formula & symmetry & case & functional & remark & result \\
\hline
Nb10Si3B3 & Fmm2 & - & r2SCAN & - & bulk modulus 222 GPa \\
BaSi$_{2}$O$_{2}$N$_{2}$ & Cmc2$_{1}$ & - & r2SCAN & signs depend on the cell's orientation & second-harmonic coefficient (d31) 1.52 pm/V; second-harmonic coefficient (d33) -0.62 pm/V; second-harmonic coefficient (d32) 0.58 pm/V \\
β-HgCrO$_{4}$ & - & electron transport & r2SCAN + SOC & - & highest power factor over relaxation time (300 K) 8.2 ×10¹⁰ W/(m K² s); highest power factor over relaxation time (600 K) 20 ×10¹⁰ W/(m K² s); highest power factor over relaxation time (900 K) 32 ×10¹⁰ W/(m K² s) \\
KAcZn$_{2}$H$_{8}$ & P$\bar{3}$ & - & r2SCAN & - & electron density of states mass 3.2 m_e; effective density of conduction states at 300 K 1.4e+20 per cm³; distance to the next conduction band 0.00 eV; hole mass 1.4 m_e; hole density of states mass 3.7 m_e; effective density of valence states at 300 K 1.8e+20 per cm³ \\
RbFe2F6 & Pnma & at 300 K & r2SCAN+U & - & lattice thermal conductivity within one 100 nm grain (a) 0.98 W/(m K); lattice thermal conductivity within one 100 nm grain (b) 1.5 W/(m K); lattice thermal conductivity within one 100 nm grain (c) 1.1 W/(m K) \\
Al$_{2}$NP & Pmn2$_{1}$ & ε$_{biax}$ = +2% in the (001) plane & PBEsol & - & lowest optical phonon at the zone centre (negative if imaginary) 82.82 cm⁻¹; mean lattice thermal conductivity at 300 K 23.70 W/(m K); mean lattice thermal conductivity at 300 K with a single isotope of each element 23.70 W/(m K) \\
TaFe$_{2}$Rh & P4/mmm & - & r2SCAN & - & interband ε2 (3 eV) 26; interband ε2 (5 eV) 10 \\
SrEr$_{2}$S$_{4}$ & Pnma & - & r2SCAN & - & electron Frohlich coupling 1.72; electron polaron binding 62 meV; electron polaron mass 0.71 m_e; hole Frohlich coupling 2.42; hole polaron binding 90 meV; mean longitudinal polar phonon 35 meV \\
RbP$_{4}$N$_{7}$ & Pnma & - & r2SCAN & - & static dielectric constant 8 \\
MgTiO2F2 & Cmmm & - & r2SCAN & - & formation energy -3.5 eV per atom \\
NaTaO$_{3}$–KNb$_{0.25}$Ta$_{0.75}$O$_{3}$ heterointerface, coherently strained to (001)-oriented Ba$_{0.5}$Sr$_{0.5}$TiO$_{3}$ & - & - & a dielectric-dependent hybrid + SOC & this method failed a lab check: barrier for electrons & electron barrier from the first layer into the second -0.651 eV \\
a-Al$_{0.52}$Si$_{0.3}$Y$_{0.18}$O$_{1.348}$N$_{0.201}$ & - & - & r2SCAN+rVV10 & a learned potential made the glass & harmonic heat capacity (500 K) 0.837 J/(g K); harmonic heat capacity (600 K) 0.882 J/(g K) \\
tetragonal W$_{2}$B(101) on a stannite Cu$_{2}$CdGeTe$_{4}$(110) substrate & - & - & r2SCAN+rVV10 & - & shortest distance across 2.08 Å; interface dipole -0.475 eV \\
Zn$_{3}$Al$_{24}$O$_{40}$ & Cm & - & r2SCAN & - & elastic constant (C11) 386 GPa; elastic constant (C12) 131 GPa; elastic constant (C13) 102 GPa; elastic constant (C22) 400 GPa; elastic constant (C23) 101 GPa; elastic constant (C33) 369 GPa \\
Rb2NaHgF6 & I4/mmm & - & r2SCAN shifted to the HSE06 gap & - & calculated onset above band gap 0.08 eV; onset of direct absorption at 10 per μm 1.46 eV; direct absorption at 589 nm 0.17 per μm; efficiency of an ideal solar cell 0.5 μm thick by direct absorption 23.2 % \\
Rb2EuGaSi4O12 & C2/c & - & r2SCAN & - & magnetisation 0.23 T \\
HfZrBiAs & P6$_{3}$mc & - & r2SCAN & - & electrons per atom (filled shells, Hf 5d) 3.1; band centre from the Fermi level (filled shells, Hf 5d) -2.83 eV; electrons per atom (filled shells, Zr 4d) 3.2; band centre from the Fermi level (filled shells, Zr 4d) -2.56 eV; electrons per atom (filled shells, Bi 6s) 1.6; band centre from the Fermi level (filled shells, Bi 6s) -11.33 eV \\
Ba$_{2}$ZnBiP & P2$_{1}$/m & - & r2SCAN + SOC & The undoped crystal's own electrons and holes change the coefficient by 10 μV/K or more up to 10¹⁸ per cm³ at 600 K and up to 10¹⁹ at 900 K, and the second set's often at heavier doping and lower temperature too. Those values hang on the gap, and on giving electrons and holes the same relaxation time. r2SCAN usually makes a gap too narrow. HSE06 gives these bands a gap of 0.64 eV & undoped Seebeck coefficient with scattering by density of states (300 K) 704 μV/K; undoped Seebeck coefficient with scattering by density of states (600 K) 359 μV/K; undoped Seebeck coefficient with scattering by density of states (900 K) 244 μV/K \\
C$_{16}$H$_{18}$Cl$_{2}$O$_{2}$Sn & P$\bar{1}$ & - & r2SCAN+rVV10 & - & nearest neighbours (H–C) 1.08 Å; nearest neighbours (C–O) 1.37 Å; nearest neighbours (C–C) 1.39 Å; nearest neighbours (Sn–C) 2.15 Å; nearest neighbours (Sn–Cl) 2.41 Å \\
In$_{2}$Sn$_{3}$Br$_{8}$ & C2/m & - & r2SCAN+rVV10 & - & volume 36 Å³ per atom \\
Mn$_{2}$CoPt$_{2}$Pd$_{3}$ & Amm2 & - & mBEEF & - & density of states within about 0.2 eV of the Fermi level 0.567 states/eV per atom; spin polarisation near the Fermi level -17.87 %; largest spin moment on one atom 4.124 μB \\
CaHfO$_{3}$–Ag$_{0.5}$K$_{0.5}$SbO$_{3}$ heterointerface, coherently strained to (001)-oriented SrTiO$_{3}$ & - & - & a dielectric-dependent hybrid + SOC & - & hole barrier from the first layer into the second -0.729 eV; calculated first layer's gap 6.712 eV; calculated second layer's gap 1.165 eV \\
ScMnAsO & P4/nmm & - & r2SCAN & - & magnetic moment 0.0 μB per atom \\
Pt$_{2}$Bi & C2/m & - & r2SCAN & - & interband ε2 (0.5 eV) 82; interband ε2 (0.75 eV) 49; interband ε2 (1 eV) 38; interband ε2 (1.25 eV) 32; interband ε2 (1.5 eV) 30; interband ε2 (2 eV) 23 \\